| Formula | Symmetry | Theory | Result |
|---|---|---|---|
| La₃U₂Tc₄ | C2/m, #12 | DFT-r2SCAN | hull distance 54 meV per atom; atomization energy per atom 5.44 eV/atom; D(EF) 0.94 per eV per atom; bare Sommerfeld coefficient 19.89 mJ/(mol K²); calculated density 9.77 g/cm3; formation energy E_f calculated with spin–orbit coupling (SOC) -0.136 eV/atom |
| YZr2Co3 | P4/mmm | DFT-r2SCAN | hull distance 0.0 meV per atom; atomization energy per atom 5.21 eV/atom; D(EF) 0.38 per eV per atom; bare Sommerfeld coefficient 5.34 mJ/(mol K²); calculated density 7.12 g/cm3 |
| HfNiAuAl | P-3m1 | PBEsol+DMFT | γ 5.012 mJ/(mol K²) |
| Ca2LaAu2 | Pmmn | DFT-r2SCAN | hull distance 64 meV per atom; atomization energy per atom 3.67 eV/atom; D(EF) 0.77 per eV per atom; bare Sommerfeld coefficient 9.15 mJ/(mol K²); calculated density 6.98 g/cm3; formation energy E_f calculated with spin–orbit coupling (SOC) -0.705 eV/atom |